monoclinic rubidium holmium thulium sulfide (Rb₃HoTm₂S₆) in C2/m was studied in r2SCAN+rVV10, where its ΔH_f equals -2.18 eV/atom.

cubic strontium carbide (Sr₂C₃) in I4̄3d was studied in DFT-r2SCAN, where its ΔH_f equals -0.10 eV/atom.

Within DFT-HSE06, tetragonal sodium silver gallium sulfide (NaAgGa₂S₄) in I4̄2m is found to have a ΔH_f of -0.80 eV/atom.

NaV3O7 in Pnma was studied in DFT-r2SCAN, where its ΔH_f equals -2.57 eV/atom.

tetragonal ordered CaMg₀.₅Hg₀.₅As₂ in I4̄m2 was studied in DFT-PBEsol, where its ΔH_f equals -0.66 eV/atom.

Within PET-OMAD-S+D3(BJ) (machine-learned potential), ZrSeHBr in R3m is found to have a ΔH_f of -1.31 eV/atom.

CaNi2GeSi in P4/nmm was studied in MS1, where its ΔH_f equals -0.51 eV/atom.

NaAg2CeCl6 in P21/c was studied in r2SCAN+U, where its ΔH_f equals -1.71 eV/atom.

orthorhombic Ta-Co-Pd compound TaCo₂Pd in Pmmn was studied in DFT-r2SCAN, where its ΔH_f equals -0.09 eV/atom.

orthorhombic V-Pd-Cu compound V₂Pd₈Cu in Immm was studied in DFT-r2SCAN, where its ΔH_f equals -0.16 eV/atom.

tetragonal BaHN in I4mm was studied in r2SCAN+D3(BJ), where its ΔH_f equals -0.79 eV/atom. When BaHN (Fm-3m) is measured, the formation enthalpy is -225 kJ/mol (298 K).

Within PET-OMat-S+D3(BJ) (machine-learned potential), Li2AcAlSe3S in Cm is found to have a ΔH_f of -1.47 eV/atom.

tetragonal lithium tetraborate in I4₁cd was studied in revPBE+D3, where its ΔH_f equals -2.36 eV/atom. When it is measured, the formation enthalpy is -804 kcal/mol, or -2.68 eV/atom (298 K).

orthorhombic Nd-Mn-Sn compound NdMn₆Sn₆ in Immm was studied in DFT-r2SCAN, where its ΔH_f equals -0.20 eV/atom.

Within DFT-r2SCAN, monoclinic RbCN₃O₆ in P2₁/c is found to have a ΔH_f of -0.41 eV/atom.

Within DFT-r2SCAN, L21 Pd₂MnAl is found to have a ΔH_f of -0.72 eV/atom.

Within r2SCAN+rVV10, trigonal silver tantalum sulfide (AgTa₂S₄) in P3m1 is found to have a ΔH_f of -1.03 eV/atom.

Within BEEF-vdW, tetragonal Hf₂GeAs₃ in P4̄m2 is found to have a ΔH_f of -0.65 eV/atom.

Within DFT-r2SCAN, orthorhombic strontium platinum rhodium nitride (Sr₂PtRhN₂) in Pmmm is found to have a ΔH_f of -0.75 eV/atom.

monoclinic vanadium gold beryllium antimonide (VAu₅BeSb₃) in C2/m was studied in r2SCAN+rVV10, where its ΔH_f equals -0.05 eV/atom.

Within DFT-r2SCAN, cubic Hf-Pt-Sn compound HfPtSn in F4̄3m is found to have a ΔH_f of -1.09 eV/atom.

tetragonal La-Ag-Al compound La₅AgAl₄ in P4/mmm was studied in DFT-r2SCAN, where its ΔH_f equals -0.36 eV/atom.

tetragonal silver copper aluminum selenide (AgCu₂AlSe₄) in I4̄2m was studied in DFT-r2SCAN, where its ΔH_f equals -0.42 eV/atom.

monoclinic RbK₃AuICl₂ in Pm was studied in DFT-PBEsol, where its ΔH_f equals -1.40 eV/atom.

Within DFT-r2SCAN, orthorhombic Ca-Ag-Zn compound CaAg₂Zn in Cmcm is found to have a ΔH_f of -0.22 eV/atom.

Within r2SCAN+rVV10, FrLi2P in Pmmn is found to have a ΔH_f of -0.63 eV/atom.

Within PET-MAD-S 1.6 (machine-learned potential), NaAlTe2 in P-4m2 is found to have a ΔH_f of -0.81 eV/atom.

trigonal thallium tin vanadium fluoride (Tl₃SnV₂F₉) in P3̄m1 was studied in r2SCAN+U, where its ΔH_f equals -2.44 eV/atom.

monoclinic tantalum ditelluride in C2/m (spin polarization neglected) was studied in r2SCAN+rVV10, where its ΔH_f equals -0.41 eV/atom.

Within r2SCAN+U, triclinic KMg₂FeAlSi₃O₁₂ in P1 is found to have a ΔH_f of -2.85 eV/atom.

Within r2SCAN+rVV10, tetragonal yttrium copper aluminum phosphide (YCuAlP) in P4/nmm is found to have a ΔH_f of -0.83 eV/atom.

tetragonal potassium beryllium arsenide (KBe₄As₃) in P4/mmm was studied in SCAN (remark: doubtful: it includes the strain energy of another functional's geometry), where its ΔH_f equals -0.35 eV/atom.